Task: estimate the r2SCAN result for AuAc3O6 (P2/m, No. 10).
Answer: E_hull 0.0 meV per atom, atomisation energy per atom 5.98 eV/atom, crystal density 9.51 g cm⁻³ and formation energy per atom including spin-orbit coupling -2.881 eV/atom

Task: estimate the r2SCAN+rVV10 result for SnI3Cl (P21).
Answer: E_hull 24 meV per atom, atomisation energy per atom 2.40 eV/atom, crystal density 4.08 g cm⁻³ and formation energy per atom including spin-orbit coupling -0.570 eV/atom

Q: What does r2SCAN+rVV10 give for Sr3Sb4S9 (Pna21)?
A: The E_hull is 0.0 meV per atom, the atomisation energy per atom is 3.96 eV/atom, the crystal density is 4.30 g cm⁻³ and the formation energy per atom including spin-orbit coupling is -1.161 eV/atom.

Q: What does r2SCAN+rVV10 give for germanium ditelluride (I-42d, No. 122)?
A: The E_hull is 25 meV per atom, the atomisation energy per atom is 3.04 eV/atom, the crystal density is 5.36 g cm⁻³ and the formation energy per atom including spin-orbit coupling is -0.021 eV/atom.